Y2CuGe2 (#12) by DFT (r2SCAN) -> unit cell volume 403.8 Å³, number of formula units Z 4, volume per atom 20.19 Å³
Mg4Sc4ZnAg (Cmmm) by hybrid DFT (HSE06) -> unit cell volume 437.2 Å³, number of formula units Z 2, volume per atom 21.86 Å³
Cd3Ge3S2Se2Te2 (#8) by optB88-vdW -> unit cell volume 583.4 Å³, number of atoms in the cell 24, volume per atom 24.31 Å³
Ti3MoN4 (P-6m2) by SOGGA11 -> unit cell volume (8 atoms) 78.01 Å³
Ti2FeB2 (Cmmm) by DFT (r2SCAN) -> unit cell volume 104.2 Å³, number of atoms in the cell 10
IrAuAg2 (Pmm2) by DFT-PBEsol -> unit cell volume (Z = 1) 64.28 Å³, volume per atom 16.07 Å³
NiIr2Sn2 (#141) by DFT-PBE -> unit cell volume (20 atoms) 351.2 Å³, volume per atom 17.56 Å³
TiTaMoB6 (#187) by DFT (r2SCAN) -> unit cell volume (Z = 1) 78.93 Å³, volume per atom 8.770 Å³